Simulation summary

[DFT (r2SCAN)] Ge in Im-3m: cell volume V = 37.38 Å³, number of atoms in the cell = 2
[optB88-vdW] monoclinic Sn2CGe in Pm: cell volume V (8 atoms) = 169.0 Å³
[DFT (PBEsol)] tetragonal LaRu2AsP in I4mm: cell volume V (Z = 2) = 176.5 Å³
[DFT-LDA] monoclinic PdNiIn2 in P21/m: cell volume V = 129.6 Å³, number of formula units Z = 2
[DFT (r2SCAN)] hexagonal NiAuAg3In in P-6m2: cell volume V = 102.0 Å³, number of formula units Z = 1
[TPSS] D023 ZrAl3 in I4/mmm: cell volume V (Z = 4) = 275.2 Å³, volume per atom = 17.20 Å³
[DFT (r2SCAN)] hexagonal CrIr3B in P63/mmc: cell volume V (10 atoms) = 128.5 Å³, volume per atom = 12.85 Å³
[DFT (PBE)] GaBAsSb in R3m: cell volume V (hexagonal axes) = 253.2 Å³, number of formula units Z = 3, volume per atom = 21.10 Å³
[DFT (PBE)] monoclinic SnSi11 in Cm: cell volume V = 516.3 Å³, number of atoms in the cell = 24, volume per atom = 21.51 Å³
[AM05] cubic WAu3 in Fm-3m: cell volume V (16 atoms) = 264.5 Å³
[PBE0] cubic Rb2LiAlF6 in Fm-3m: cell volume V = 538.4 Å³, number of formula units Z = 4
[DFT (PBE)] orthorhombic Tb3Cr11C4 in Cmmm: cell volume V = 454.7 Å³, number of formula units Z = 2, volume per atom = 12.63 Å³
[hybrid DFT (HSE06)] orthorhombic LaZr2Ge in Cmcm: cell volume V = 409.7 Å³, number of atoms in the cell = 16
[SevenNet-0 (machine-learned potential)] cubic TiNbMoAl in F-43m: cell volume V (Z = 4) = 262.7 Å³
[DFT (PBE)] orthorhombic B3AlP2Sb2 in Amm2: cell volume V (Z = 2) = 273.2 Å³
[rev-vdW-DF2] monoclinic PdSeS in P21/c: cell volume V (Z = 4) = 242.0 Å³, volume per atom = 20.17 Å³
[r2SCAN+rVV10] SnWO3 in P1: cell volume V (80 atoms) = 1174 Å³
[DFT (PBE)] orthorhombic W2Si in Ibam: cell volume V = 175.9 Å³, number of formula units Z = 4
[DFT (PBEsol)] hexagonal VMoP2 in P-6m2: cell volume V (16 atoms) = 216.6 Å³
[r2SCAN+D3(BJ)] orthorhombic C7BrF4N in Pna21: cell volume V (Z = 4) = 721.6 Å³
[hybrid DFT (HSE06)] tetragonal AgCuZn4 in P4/mmm: cell volume V (Z = 1) = 105.3 Å³
[N12] trigonal PtRhNi in P3m1: cell volume V (Z = 2) = 80.32 Å³
[SCAN+rVV10] monoclinic AlInGa2O6 in Cm: cell volume V = 217.0 Å³, number of formula units Z = 2, volume per atom = 10.85 Å³
[DFT (r2SCAN)] rhombohedral Al4Zr2C5 in R-3m: cell volume V (hexagonal axes, Z = 3) = 396.3 Å³
[MACE-MPA-0 (machine-learned potential)] monoclinic MgZn2Se2Te in Cm: cell volume V = 322.1 Å³, number of formula units Z = 2
[r2SCAN+rVV10] (H3O)KSO4 in P21/c: cell volume V = 430.4 Å³, number of atoms in the cell = 40
[DFT (PBEsol)] rhombohedral CaSn2 in R-3m: cell volume V (hexagonal axes, Z = 3) = 274.8 Å³
[r2SCAN+rVV10] rhombohedral Tl3Be2Br11 in R32: cell volume V (hexagonal axes, 48 atoms) = 1372 Å³
[PET-MAD-S 1.6 (machine-learned potential)] monoclinic YAl5N6 in P2/m: cell volume V = 112.1 Å³, number of atoms in the cell = 12
[DFT (PBEsol)] hexagonal LaZnAl in P63mc: cell volume V (Z = 2) = 137.8 Å³
[DFT (r2SCAN)] Ca3MgPd3 in Cmcm: cell volume V = 643.2 Å³, number of atoms in the cell = 28
[SevenNet-l3i5 (machine-learned potential)] orthorhombic CoNi2RhAl4 in Pmmm: cell volume V (8 atoms) = 100.2 Å³, volume per atom = 12.52 Å³